| compound | symmetry | system | functional | harmonic heat capacity at 298 K by a learned potential [J/(mol K)] |
|---|---|---|---|---|
| Pd$_{2}$ZnSiO$_{5}$ | P222$_{1}$, #17 | - | PET-MAD, harmonic, at constant volume, on a structure that the potential relaxed and DFT didn't | 160.2 |
| Ga$_{5}$BaSi$_{3}$ | P2$_{1}$/m, #11 | - | a learned potential, harmonic, at constant volume, without any electrons' part, on a structure that the potential relaxed and DFT didn't | 203.4 |
| SnZrSiO$_{6}$ | C2/m, #12 | - | PET-MAD, harmonic, at constant volume, on a structure that the potential relaxed and DFT didn't | 155.7 |
| CuY$_{2}$Ge$_{3}$ | Fmmm, #69 | - | a learned potential, harmonic, at constant volume, without any electrons' part, on a structure that the potential relaxed and DFT didn't | 141.6 |
| Sn$_{2}$InAu$_{2}$Si$_{3}$ | P$\bar{3}$m1, #164 | - | PET-MAD, harmonic, at constant volume, on a structure that the potential relaxed and DFT didn't | 182.4 |
| Mn$_{3}$Na$_{4}$Sb$_{2}$O$_{10}$ | P$\bar{1}$, #2 | - | a learned potential, harmonic, at constant volume, without any electrons' part, on a structure that the potential relaxed and DFT didn't | 376 |
| CsSb$_{2}$S$_{4}$ | P$\bar{1}$, #2 | - | a learned potential, harmonic, at constant volume, without any electrons' part, on a structure that the potential relaxed and DFT didn't | 162.4 |
| Au$_{3}$Pt$_{9}$Zr$_{9}$Y$_{3}$Sb$_{16}$ | R3, #146 | - | a learned potential, harmonic, at constant volume, without any electrons' part, on a structure that the potential relaxed and DFT didn't | 960 |
| InCuO | P3, #143 | - | PET-MAD, harmonic, at constant volume, on a structure that the potential relaxed and DFT didn't | 65.1 |
| PdNbO4 | P21/c | - | PET-OMat, harmonic, at constant volume, on a structure that the potential relaxed and DFT didn't | 115.8 |
| TiGa$_{2}$O$_{5}$ | C2/c, #15 | - | a learned potential, harmonic, at constant volume, without any electrons' part, on a structure that the potential relaxed and DFT didn't | 146.4 |
| V$_{4}$CrFe$_{3}$O$_{16}$ | C2, #5 | - | a learned potential, harmonic, at constant volume, without any electrons' part, on a structure that the potential relaxed and DFT didn't | 437 |
| PdZrO3 | P-1 | - | PET-MAD, harmonic, at constant volume, on a structure that the potential relaxed and DFT didn't | 95.0 |
| Nb$_{3}$Li$_{2}$O$_{3}$ | Cm, #8 | - | PET-MAD, harmonic, at constant volume, on a structure that the potential relaxed and DFT didn't | 159.2 |
| AgAu2BiO | P1 | - | PET-MAD, harmonic, at constant volume, on a structure that the potential relaxed and DFT didn't | 117.0 |
| In$_{2}$YBa$_{3}$O$_{4}$ | P$\bar{4}$2$_{1}$m, #113 | - | a learned potential, harmonic, at constant volume, without any electrons' part, on a structure that the potential relaxed and DFT didn't | 226 |
| Nowotny–Juza MgLiAs | - | - | a learned potential, harmonic, at constant volume, without any electrons' part, on a structure that the potential relaxed and DFT didn't | 66.6 |
| Al$_{7}$InYLu$_{7}$O$_{24}$ | P$\bar{1}$, #2 | - | a learned potential, harmonic, at constant volume, without any electrons' part, on a structure that the potential relaxed and DFT didn't | 724 |
| V$_{2}$PdMgO$_{6}$ | C2/m, #12 | - | PET-MAD, harmonic, at constant volume, on a structure that the potential relaxed and DFT didn't | 187 |
| NbSr$_{2}$Na$_{3}$O$_{6}$ | Fddd, #70 | - | a learned potential, harmonic, at constant volume, on a structure that the potential relaxed and DFT didn't | 250 |
| Cr$_{2}$BaTe$_{4}$ | Pnma, #62 | - | PET-OMat, harmonic, at constant volume, on a structure that the potential relaxed and DFT didn't | 169.4 |
| ZnBaSi | P6$_{3}$/mmc, #194 | - | a learned potential, harmonic, at constant volume, on a structure that the potential relaxed and DFT didn't | 71.1 |
| RuRh$_{2}$Te$_{6}$ | C2/m, #12 | - | PET-MAD, harmonic, at constant volume, on a structure that the potential relaxed and DFT didn't | 215.1 |
| AuPdGd$_{2}$Se$_{5}$ | P$\bar{1}$, #2 | - | PET-OMat, harmonic, at constant volume, on a structure that the potential relaxed and DFT didn't | 216.9 |
| IrMnCsH$_{6}$ | P2$_{1}$3, #198 | - | PET-OMat, harmonic, at constant volume, on a structure that the potential relaxed and DFT didn't | 117.0 |
| Rb11Ag3O5 | R3m | - | a learned potential, harmonic, at constant volume, on a structure that the potential relaxed and DFT didn't | 458 |
| BaSr3Te2Se2 | R-3m | - | a learned potential, harmonic, at constant volume, without any electrons' part, on a structure that the potential relaxed and DFT didn't | 195.2 |
| Pb$_{3}$PtBa | I4mm, #107 | element: Ba | a learned potential, harmonic, at constant volume, without any electrons' part, on a structure that the potential relaxed and DFT didn't | 123.0 |
| CaBa$_{3}$GeN$_{4}$ | P2$_{1}$2$_{1}$2$_{1}$, #19 | - | PET-MAD, harmonic, at constant volume, on a structure that the potential relaxed and DFT didn't | 189.9 |
| TiCa$_{3}$O$_{5}$ | P2$_{1}$/m, #11 | - | PET-MAD, harmonic, at constant volume, on a structure that the potential relaxed and DFT didn't | 178.2 |
| ZnO3H4 | P31c | - | a learned potential, harmonic, at constant volume, without any electrons' part, on a structure that the potential relaxed and DFT didn't | 107.2 |
| Al$_{3}$LaTe$_{6}$ | C2/c, #15 | - | PET-MAD, harmonic, at constant volume, on a structure that the potential relaxed and DFT didn't | 235 |